Calculated properties

We ran r2SCAN on FeIn2Te4 (space group Pmn21) and found that its total magnetic moment per formula unit is 0.00 μ_B.

We ran r2SCAN+rVV10 on Cu3NiO4 (space group Fmmm, no. 69) (remark: another spin order may be lower) and found that its total magnetic moment per formula unit is 2.77 μ_B.